DFT results

Calculations on Cu3InSb2 [#63] with r2SCAN yield a cell volume V of 454.7 Å³ and a number of formula units Z of 4. Calculations on Ga2PAs [#156] with PBEsol yield a cell volume V of 85.29 Å³ and a number of formula units Z of 1.